Calculated properties

C12H14N6Ni [P-1, triclinic]
functional: r2SCAN+rVV10
m_e* at 5° from b: 1.4 m_0
m_e* at 18° from the ab-plane normal: 1.8 m_0
electron effective mass in a direction tilted 18 degrees from the a axis: 4.4 m_0

L21 Ni2VAl
functional: PBEsol+DMFT
largest lasting magnetic moment of any d shell in the paramagnetic regime: 0.484 μ_B
largest unscreened (instantaneous) d-shell local moment: 1.947 μ_B
mass enhancement m*/m: 1.454